Simulation summary

At the DD-r2SCANH level, YAlO3 (Pnma) (at 3 GPa) shows a calculated bandgap of 8.68 eV.

At the HSE06 level, LaZn<sub>3</sub>As<sub>3</sub> (Pnma) shows a calculated bandgap of 0.42 eV.

According to HSE06, K<sub>3</sub>Ag<sub>3</sub>Sb<sub>2</sub> (R-3m) has a calculated bandgap of 1.75 eV.

According to DD-r2SCANH+SOC, Mg<sub>3</sub>ZnGe<sub>2</sub>O<sub>8</sub> (R-3m) has a calculated bandgap of 6.06 eV.

At the HSE06 level, AcHTe (P-6m2) shows a calculated bandgap of 2.76 eV.

Experimentally, Hf (hcp, P63/mmc) has a band gap of 0 eV (a metal, no gap). At the r2SCAN level, Hf (P6/mmm) shows a calculated bandgap of 0.00 eV.

At the HSE06 level, Tl<sub>2</sub>SrUBr<sub>8</sub> (P-1) shows a calculated bandgap of 2.72 eV.

According to HSE06, Ba<sub>2</sub>LaNbO<sub>6</sub> (C2/m) (+1% uniaxial deformation along [100]) has a calculated bandgap of 4.62 eV.